Q: What does rev-vdW-DF2 give for EuOBr (P4/nmm) ([001] axis strained by +2.4%, remaining dimensions unchanged)?
A: The mean nearest-neighbour distance is 2.601 Å, the shortest Eu–X distance (X in the first shell) is 2.302 Å and the maximum first-shell bond length around europium is 2.302 Å.

Task: estimate the r²SCAN+U result for Ba$_4$TiNb$_3$O$_{12}$ (Im$\bar{3}$m).
Answer: average Bader volume per Ba atom 21.0 Å^3, average Bader volume per Ti atom 7.5 Å^3, average Bader volume per Nb atom 9.7 Å^3 and average Bader volume per O atom 12.5 Å^3

Task: estimate the HSE result for Sc$_6$MoO$_{12}$ (R$\bar{3}$).
Answer: C33 325.4 GPa, C44 100.7 GPa, Poisson's ratio (Hill) 0.304, longitudinal sound velocity v$_l$ (polycrystalline) 8.157 km/s, transverse acoustic velocity v$_T$ in polycrystalline form 4.331 km/s and elastic-constant Debye temperature T$_D$ 643.1 K

Task: estimate the r²SCAN with HSE06 band edges result for Si vacancy in La2Ti2SiO9 (C2/m) (in the growth that favours it most).
Answer: formation energy at the VBM for charge state +3 0.30 eV, formation energy at the VBM for charge state +2 1.24 eV, formation energy at the VBM for charge state +1 2.61 eV, formation energy at the VBM for charge state 0 4.24 eV and formation energy at the VBM for charge state -1 6.19 eV

Q: What does GGA-PBEsol give for Cr4Al23 (P63/mmc)?
A: The volume is 15.2 Å³ per atom.

Q: What does r²SCAN give for Mn$_5$Fe$_5$C$_4$ (P1)?
A: The heat of formation is 0.08 eV atom⁻¹.

Task: estimate the r²SCAN + SOC result for BaCaSi (Pnma) (remark: The undoped crystal's own electrons and holes change the coefficient by 10 μV/K or more up to 10¹⁹ per cm³ at 600 K and up to 10²⁰ at 900 K, and the second set's often at heavier doping and lower temperature too. Those values, of which some even have their sign reversed, hang on the gap, and on giving electrons and holes the same relaxation time. r2SCAN usually makes a gap too narrow. HSE06 gives these bands a gap of 0.68 eV).
Answer: σ$_c$/τ (undoped, 300 K) 0.00022 ×10¹⁸ per Ω m s, σ$_c$/τ (undoped, 600 K) 0.046 ×10¹⁸ per Ω m s and σ$_c$/τ (undoped, 900 K) 0.35 ×10¹⁸ per Ω m s

Task: estimate the r²SCAN+U result for CoMnO$_4$ (C2/c).
Answer: bulk modulus K 113 GPa

Q: What does r²SCAN give for double perovskite Sr$_2$TmSbO$_6$?
A: The F$_{vib}$ including zero-point energy at 50 K is 58 meV per atom, the F$_{vib}$ including zero-point energy at 100 K is 56 meV per atom, the F$_{vib}$ including zero-point energy at 200 K is 44 meV per atom, the F$_{vib}$ including zero-point energy at 298 K is 24 meV per atom, the F$_{vib}$ including zero-point energy at 600 K is -74 meV per atom and the F$_{vib}$ including zero-point energy at 1000 K is -261 meV per atom.

Task: estimate the r²SCAN + SOC result for In$_3$SbTe$_6$ (P2$_1$/m).
Answer: spin splitting of the valence band 0.00 meV, k-linear spin-splitting coefficient of the valence band 0.00 eV Å, conduction-electron spin splitting 0.00 meV and coefficient α of the linear-in-k spin splitting in the conduction band 0.00 eV Å

Task: estimate the r²SCAN with HSE06 band edges result for Ta$_{\mathrm{Y}}$ in tetragonal double perovskite Ba$_2$YTaO$_6$.
Answer: PL band width W(300 K) for hole capture by the +1 state 0.72 eV

Q: What does r²SCAN+rVV10 give for ZnInGaTe$_3$S(001) (P1) (outermost layer a half-occupied layer of Ga, subsurface 2 Te, from the bulk band edges)?
A: The E$_{vac}$ − E$_{VBM}$ is 5.20 eV.